Calculated properties

crystal; space group; system; functional; remark; result; experimental value
SrLa3MgAlO8; Amm2, no. 38; holes; r²SCAN + SOC; -; "Seebeck coefficient at 600 K (doping 1e+18 per cm³) 774 μV/K; Seebeck coefficient at 600 K (doping 1e+19 per cm³) 576 μV/K; Seebeck coefficient at 600 K (doping 1e+20 per cm³) 378 μV/K; Seebeck coefficient at 600 K (doping 1e+21 per cm³) 185 μV/K"; -
beta-LaSc3(BO3)4; R32, no. 155; -; r²SCAN shifted to the HSE06 gap; -; "refractive index at long wavelengths 1.79; electronic permittivity 3.21; refractive index at 589 nm 1.81; birefringence at long wavelengths 0.060; birefringence at 589 nm 0.063; Abbe number 55"; LaSc3(BO3)4 (phase not stated): refractive index = 1.828 (single crystal, at 1000 nm, along x)
Ca2NiN2; C2/m, no. 12; -; r²SCAN; -; "nearest neighbours (Ni–N) 1.84 Å; nearest neighbours (Ca–N) 2.31 Å"; -
SrSnO3; Cmcm, no. 63; O interstitial (O_{i}), growth conditions most conducive to defect formation; r²SCAN with HSE06 band edges; further charges may be stable; "formation energy with Fermi level at valence band top (charge +1) 1.72 eV; formation energy with Fermi level at valence band top (charge 0) 2.98 eV; formation energy with Fermi level at valence band top (charge -1) 6.92 eV; formation energy with Fermi level at valence band top (charge -2) 10.60 eV"; -
KNiIO6; P312, no. 149; electrons; HSE06 + SOC; -; "Seebeck coefficient at 600 K (doping 1e+18 per cm³) -803 μV/K; Seebeck coefficient at 600 K (doping 1e+19 per cm³) -604 μV/K; Seebeck coefficient at 600 K (doping 1e+20 per cm³) -406 μV/K; Seebeck coefficient at 600 K (doping 1e+21 per cm³) -208 μV/K"; -
(0001) TaRu3 surface; R-3m, no. 166; top layer 3 Ru, then Ta; r²SCAN; -; outer atoms move out from slab middle (Ru) -0.07 Å; -
RuCoCu; P-3m1, no. 164; -; GGA-PBEsol; -; "density of states within about 0.2 eV of the Fermi level 1.102 states/eV per atom; spin polarisation near the Fermi level -10.80 %; shear modulus (Hill average) 103.3 GPa; Young's modulus (Hill average) 269.9 GPa; elastic constant C11 414.6 GPa; elastic constant C12 183.1 GPa"; -
CsRb3Zn2Pb2; Pm, no. 6; -; r²SCAN + SOC; -; "valence spin splitting 15 meV; conduction spin splitting 30 meV; conduction spin splitting coefficient α 0.78 eV Å"; -